Calculated properties

Ag1 Bi1 Cl6 Rb2 in Fm$\bar{3}$m / a calculation of effective masses (r²SCAN on HSE06+D3's structure, without spin-orbit coupling) / r²SCAN mean hole effective mass m$_h$* 0.45 mₑ / DOS effective mass of electrons m$_{de}$ 0.97 mₑ / lightest principal electron mass 0.39 mₑ / maximum directional electron effective mass 0.39 mₑ / energy of the next band above the CBM at the same k-point, relative to the CBM 2.08 eV / hole density-of-states effective mass 1.14 mₑ